Simulation summary

[r2SCAN, harmonic, at constant volume] Ca7SnMo8O32 (space group I-4), element: Sn: harmonic heat capacity C_V at 298 K (r2SCAN) = 902 J/(mol K)
[r2SCAN, harmonic, at constant volume] Sc₂MoO₆ (space group P4₂/mnm): harmonic heat capacity C_V at 298 K (r2SCAN) = 169.2 J/(mol K)